{"formula": "Fe3InSn2", "sg": "Cmmm", "xc": "PET-OMat-S (machine-learned potential)", "remark": "not the ground state", "volume of the unit cell (12 atoms) [Å³]": 216.6, "volume per atom [Å³]": 18.05}